Within r2SCAN, MgNi3Zn2 (space group P4/mmm, #123) is found to have a 11 component of the elastic stiffness tensor in Voigt notation of 205 GPa, a 12 component of the elastic stiffness tensor in Voigt notation of 82.2 GPa, a 13 component of the elastic stiffness tensor in Voigt notation of 122 GPa, a 33 component of the elastic stiffness tensor in Voigt notation of 165 GPa, a 44 component of the elastic stiffness tensor in Voigt notation of 108 GPa and a 66 component of the elastic stiffness tensor in Voigt notation of 82.1 GPa.

Within r²SCAN+rVV10, a (012)-oriented surface of Ac2O2Se (space group Pnma, #62) is found to have a specific surface energy of 1.05 J/m2.

Electrons in Ca2SnO4 (space group Pbam) was studied in HSE06 + spin-orbit coupling, where its peak thermoelectric power factor per relaxation time at room temperature equals 2.6 ×10¹⁰ W/(m K² s), its peak thermoelectric power factor per relaxation time at 600 K equals 7.2 ×10¹⁰ W/(m K² s) and its peak thermoelectric power factor per relaxation time at 900 K equals 13 ×10¹⁰ W/(m K² s).

Within N12-SX, SnZr3Se6Te2 (space group P3m1, #156) (under 4.5 GPa) is found to have a computed band gap Eg of 0.00 eV.

CaCN2 (01-12) with a Sc2Se3 (111) overlayer, lattice match 2 was studied in r²SCAN+rVV10, where its separation work equals 0.524 J/m2, its shortest nearest-neighbor distance across the interface equals 2.13 Å and its interface dipole potential equals 1.01 eV.

Interstitial H in CaMg2As2 (space group P-3m1) was studied in HSE06, where its E(+/−) - E_VBM equals 0.94 eV and its E_CBM - E(+/−) equals 0.97 eV.

Within r²SCAN0, MgP2O6 (space group P-31m, #162) (lattice parameters set to MgAs2O6 values) is found to have a computed direct gap Eg,dir of 7.204 eV.

ZnIn4Ga (space group I422, #97) was studied in r2SCAN (remark: metallic, and in good metals electrons carry most of the heat), where its K/G equals 7.39, its P-wave velocity VP equals 2.80 km/s, its speed of sound (transverse waves) equals 0.95 km/s, its average speed of sound equals 1.08 km/s, its TD equals 113 K and its κL,min equals 0.32 W/m-K.

Within r²SCAN with HSE06 band edges, Co on Zn's site in CuZn3InS5 (space group P1) (site 1a at 0.0 0.2 0.4, in the growth that favours it most) (remark: further charges may be stable) is found to have a formation energy ΔEf with the Fermi level at the center of the bandgap of 0.02 eV.

When P4O10 (phase not stated) is measured, the cohesive energy is 1612.8 kcal/mol (298 K, crystalline, thermochemical) and the density is 2300 kg/m³, or 2.3 g/cm³ (298 K). P2O5 (space group P41212) was studied in r2SCAN, where its convex hull distance ΔE_hull equals 28 meV atom⁻¹, its cohesive energy equals 5.09 eV atom⁻¹ and its crystallographic density Dx equals 3.37 g/cc.

La2Ir2Al3 (space group C2/m) was studied in r2SCAN, where its 46 component of the elastic stiffness tensor in Voigt notation equals 4.3 GPa.

Bi2Ge3S6 (space group C2/m) was studied in r²SCAN + spin-orbit coupling (remark: The undoped crystal's own electrons and holes change the coefficient by 10 μV/K or more up to 10¹⁸ per cm³ at 300 K, up to 10¹⁹ at 600 K and up to 10²⁰ at 900 K, and the second set's often at heavier doping and lower temperature too. Those values, of which some even have their sign reversed, hang on the gap, and on giving electrons and holes the same relaxation time. r2SCAN usually makes a gap too narrow. HSE06 gives these bands a gap of 0.38 eV), where its intrinsic Seebeck coefficient at room temperature equals -42 μV/K, its intrinsic Seebeck coefficient at 600 K equals -58 μV/K and its intrinsic Seebeck coefficient at 900 K equals -56 μV/K.

La5Bi3 (space group P63/mcm) was studied in r²SCAN+rVV10, where its E_form equals -1.01 eV atom⁻¹.

A nitrogen–sulfur defect pair (N_O–S_O) in monoclinic Ga2O3 was studied in HSE06, where its E(3+/+) - E_VBM equals 1.27 eV, its E_CBM - E(3+/+) equals 2.91 eV, its E(+/−) - E_VBM equals 2.94 eV and its E_CBM - E(+/−) equals 1.24 eV.

SrTaRuAs2 (space group I-4m2, #119) was studied in r2SCAN, where its free-carrier plasma frequency equals 2.78 eV, its vF,rms equals 3.44 ×10⁵ m/s, its ρ0λ product equals 23.4 ×10⁻¹⁶ Ω m², its ħω_p,min equals 1.22 eV, its ωp,max equals 3.30 eV and its resistivity–mean free path product along the best axis equals 17.1 ×10⁻¹⁶ Ω m².

Within r²SCAN+rVV10, C10H22Cl4Se2Sn (space group C2/c) is found to have a Se 4p orbital occupancy per atom of 3.9, a Cl 3p orbital occupancy per atom of 5.5 and a Cl 3p-band center vs. VBM (occupied states) of -1.35 eV.

Within PBEsol, Pb2SnSeTe2 (space group Imm2) is found to have a computed band gap Eg of 0.00 eV.

Ca3SnF2 (space group Cmcm, #63) (ε_biax = +0.8% in the (001) plane) was studied in PBE0+SOC, where its computed direct gap Eg,dir equals 2.066 eV.

CsBPO4F (space group P3) was studied in HSEsol, where its E_form equals -2.65 eV atom⁻¹.

Within PBEsol, CdMg4SSe4 (space group Imm2, #44) is found to have an εs of 7.8.

Within r²SCAN with HSE06 band edges, Nb on Hf's site in HfTiO4 (space group P-1) is found to have an emission linewidth at room temperature for hole capture by the 0 charge state of 0.55 eV.

Ca3YNi8 (space group R3m, #160) was studied in r2SCAN, where its DOS at the Fermi level equals 0.94 per eV per atom.

In at infinite dilution in C40 TaSi2 was studied in r2SCAN (remark: it replaces Si; with a chemical potential of -0.22 eV for the replaced atom), where its solution energy E_sol (elemental solute reference) equals 1.63 eV.

Within r2SCAN, the 193Ir nuclear gamma resonance (NGR) spectrum of Zr2Ir2BiSb (space group Pm, #6) is found to have an average isomer shift relative to Ir metal of 0.30 mm/s.